First-principles data

Bi2Te3 (R3m), sheet, 1 layer by r2SCAN+D3(BJ) → energy of cleavage 0.31 J/m^2
CaGe2P2 (R-3m, No. 166), nanosheet, number of layers: 2 by r2SCAN+rVV10 → energy of cleavage 0.76 J/m^2
SnSe5 (C2/m, No. 12), nanosheet, number of layers: 2 by MACE-MPA-0+D3(BJ) (machine-learned potential) → energy of cleavage 0.40 J/m^2
Mg2NiBr6 (C2/m, No. 12), nanosheet, number of layers: 2 by r2SCAN+D3(BJ) → energy of cleavage 0.22 J/m^2